DFT results

| formula | space group | system | theory | remark | result |
|---|---|---|---|---|---|
| rhombohedral Sr3ZnPtO6 | #167 | platinum antisite on the zinc site | DFT-HSE06 | - | transition level ε(2+/0) measured from the VBM 0.55 eV; transition level ε(2+/0) measured down from the CBM 3.84 eV; transition level ε(0/−) measured from the VBM 3.30 eV; transition level ε(0/−) measured down from the CBM 1.10 eV; transition level ε(−/2−) measured from the VBM 3.82 eV; transition level ε(−/2−) measured down from the CBM 0.57 eV |
| rutile GeO2 | P42/mnm | N on O's site next to interstitial H | DFT-HSE06 | N_O–H_i(+6) can rearrange into a lower defect; N_O–H_i(+6) may not be converged; N_O–H_i(+4) may not be converged; the host may rearrange around N_O–H_i(+6) | transition level ε(6+/4+) measured from the VBM 0.10 eV; transition level ε(6+/4+) measured down from the CBM 3.64 eV |
| double perovskite Ca2ScSbO6 | - | hydrogen at an interstitial site | DFT-HSE06 | - | transition level ε(+/−) measured from the VBM 4.74 eV; transition level ε(+/−) measured down from the CBM 1.05 eV |
| triclinic Au(SeO3)Cl | #2 | sulfur substituting for chlorine, site 2i at 0.27 0.2 0.43 | DFT-HSE06 | - | transition level ε(+/0) measured from the VBM 1.25 eV; transition level ε(+/0) measured down from the CBM 1.51 eV; transition level ε(0/−) measured from the VBM 2.52 eV; transition level ε(0/−) measured down from the CBM 0.23 eV |
| tetradymite-type Bi2TeSe2 | - | lead substituting for bismuth | DD-RSH-CAM | - | transition level ε(0/−) measured from the VBM 0.00 eV; transition level ε(0/−) measured down from the CBM 1.08 eV |
| YScSe3 | C2/m | Sc vacancy, site 2d at 0 0.5 0.5 | r2SCAN+rVV10 with HSE06 band edges | further charges may be stable | transition level ε(+/2−) measured from the VBM 0.20 eV; transition level ε(+/2−) measured down from the CBM 1.24 eV; transition level ε(2−/3−) measured from the VBM 0.30 eV; transition level ε(2−/3−) measured down from the CBM 1.14 eV |
| orthorhombic HgCd2Te2Se | #36 | nitrogen substituting for selenium | DFT-HSE06 | - | transition level ε(0/−) measured from the VBM 0.03 eV; transition level ε(0/−) measured down from the CBM 0.98 eV |
| bixbyite In2O3 | - | beryllium substituting for indium, site 24d at 0.28 0 0.25 | r2SCAN with HSE06 band edges | - | transition level ε(3+/2+) measured from the VBM 0.45 eV; transition level ε(3+/2+) measured down from the CBM 2.15 eV; transition level ε(2+/+) measured from the VBM 0.87 eV; transition level ε(2+/+) measured down from the CBM 1.73 eV; transition level ε(+/0) measured from the VBM 1.35 eV; transition level ε(+/0) measured down from the CBM 1.24 eV |
| tetragonal Ag2ZnSiTe4 | #82 | phosphorus substituting for silicon | DFT-HSE06 | - | transition level ε(+/0) measured from the VBM 0.71 eV; transition level ε(+/0) measured down from the CBM 0.85 eV; transition level ε(0/−) measured from the VBM 1.12 eV; transition level ε(0/−) measured down from the CBM 0.44 eV |
| monoclinic Sr3P14 | #14 | germanium substituting for phosphorus, site 4e at 0.38 0.71 0.73 | r2SCAN with HSE06 band edges | - | transition level ε(+/−) measured from the VBM 0.85 eV; transition level ε(+/−) measured down from the CBM 1.69 eV |
| cubic C | #227 | substitutional magnesium impurity neighboring a substitutional beryllium impurity | DFT-HSE06 | - | transition level ε(+/0) measured from the VBM 0.36 eV; transition level ε(+/0) measured down from the CBM 4.94 eV; transition level ε(0/−) measured from the VBM 2.28 eV; transition level ε(0/−) measured down from the CBM 3.03 eV; transition level ε(−/2−) measured from the VBM 3.17 eV; transition level ε(−/2−) measured down from the CBM 2.13 eV |
| monoclinic Al4SnSe7 | #7 | antimony substituting for tin | r2SCAN+rVV10 with HSE06 band edges | further charges may be stable | transition level ε(+/−) measured from the VBM 1.91 eV; transition level ε(+/−) measured down from the CBM 1.30 eV; transition level ε(−/3−) measured from the VBM 2.72 eV; transition level ε(−/3−) measured down from the CBM 0.49 eV |